{"compound": "Tl2SrTe2", "space_group": "P4/nmm", "method": "HSE06 hybrid DFT", "complexity factor of the holes in HSE06": 11.3, "hole mass in HSE06, in the lightest direction [mₑ]": 0.19, "hole mass in HSE06, in the heaviest direction [mₑ]": 36.58, "least vertical distance from the holes' band to the next, near its edge, in HSE06 [eV]": 0.00, "assured complexity factor of the holes in HSE06": 11.3, "assured density-of-states mass of the holes in HSE06 [mₑ]": 1.44}